| Compound | Space group | Theory | Surface ionization energy [eV] |
|---|---|---|---|
| Mg₄InGa₃Sb₄Se₄(112̄0) surface | P3m1, No. 156 | r2SCAN+rVV10 | 4.5 |